Simulation summary

compound  space group  functional  remark  result
cubic Laves phase YRh2  -  PBE0  -  cell volume V 417.1 Å³; number of atoms in the cell 24
CrGeS3  R-3  GGA-PBE  -  conventional cell volume (hexagonal axes, Z = 6) 671.1 Å³
NbPt6Ga  P4/mmm  WC  -  volume of the unit cell 122.0 Å³; number of formula units Z 1; volume per atom 15.26 Å³
Rh7Ni2  P-31m  HISS  doubtful  cell volume 125.5 Å³; number of formula units Z 1; volume per atom 13.94 Å³
Sc4Pt2Cu  R-3m  r2SCAN meta-GGA  -  volume of the unit cell (hexagonal axes) 405.3 Å³; number of atoms in the cell 21
SbAl2B2As5  R3m  r2SCAN meta-GGA  -  volume of the conventional unit cell (hexagonal axes, 30 atoms) 617.4 Å³; volume per atom 20.58 Å³
La4Zn3Bi8  I-42m  r2SCAN+rVV10  -  unit cell volume (30 atoms) 872.4 Å³
Sc4Co3  R-3m  r2SCAN meta-GGA  -  cell volume (hexagonal axes) 360.6 Å³; number of atoms in the cell 21
LiTlReBr6  P-31c  r2SCAN+rVV10  -  volume of the unit cell (Z = 2) 557.3 Å³
BaTe2O5  P2/c  r2SCAN meta-GGA  -  unit-cell volume (Z = 2) 284.3 Å³
La2AuZnSi2  P-6m2  HSEsol  -  conventional cell volume 135.1 Å³; number of formula units Z 1
Zn16Hf7ZrO32  C2/m  r2SCANh  -  unit cell volume (112 atoms) 1421 Å³
ZnGeSe2  P3m1  DFT-LDA  -  unit cell volume (Z = 1) 87.62 Å³
Hg3Zn4Se7  R3  PET-OMat-S (machine-learned potential)  -  cell volume V (hexagonal axes, 42 atoms) 1111 Å³; volume per atom 26.45 Å³
MgHg2S3  Cc  PET-OMat-S (machine-learned potential)  -  conventional cell volume 613.4 Å³; number of atoms in the cell 24
Heusler TaNi2Al  -  PET-OMat-S (machine-learned potential)  -  cell volume 213.3 Å³; number of atoms in the cell 16
SrAgSi  P6_3/mmc  r2SCAN meta-GGA  -  cell volume V 151.1 Å³; number of formula units Z 2
Ca3RhSn3  C2/m  r2SCAN meta-GGA  -  unit cell volume 750.1 Å³; number of atoms in the cell 28
V3PdN  Pm-3m  r2SCAN meta-GGA  -  unit-cell volume 59.93 Å³; number of formula units Z 1; volume per atom 11.99 Å³
SrCo4O8  R-3m  r2SCAN meta-GGA  -  unit cell volume (hexagonal axes, 39 atoms) 473.9 Å³
FeCoSi  P-62m  r2SCAN meta-GGA  -  cell volume V (Z = 3) 102.3 Å³
FePt2Ni4  R-3m  SevenNet-l3i5 (machine-learned potential)  -  unit cell volume (hexagonal axes, 21 atoms) 267.0 Å³
Mg3AsN  Pnma  r2SCAN meta-GGA  -  unit cell volume 299.6 Å³; number of atoms in the cell 20
TaNi  Pm-3m  EAM (force field)  -  unit-cell volume (2 atoms) 27.84 Å³; volume per atom 13.92 Å³
Ca4CoSe5  R-3m  GGA-PBEsol  -  unit cell volume (hexagonal axes, Z = 3) 678.0 Å³
RbKAuBi  P21/m  r2SCAN+rVV10  -  cell volume (8 atoms) 289.4 Å³; volume per atom 36.17 Å³
Sn2GeC3N8  Pm  PET-OMat-S+D3(BJ) (machine-learned potential)  -  cell volume 139.7 Å³; number of atoms in the cell 14
PdCuSbO  P4/nmm  r2SCAN meta-GGA  -  volume of the unit cell (8 atoms) 145.4 Å³
PbZn5S3Se3  Cm  PET-MAD-S 1.6+D3(BJ) (machine-learned potential)  -  conventional cell volume 549.3 Å³; number of formula units Z 2
Sc3Zn4  I4/mmm  MACE-MPA-0 (machine-learned potential)  -  unit cell volume 256.4 Å³; number of formula units Z 2
AcAlMoO6  P312  r2SCAN meta-GGA  -  cell volume (9 atoms) 119.5 Å³
ZrTi5Pt4Ni2  Pm  r2SCAN meta-GGA  -  conventional cell volume (12 atoms) 189.5 Å³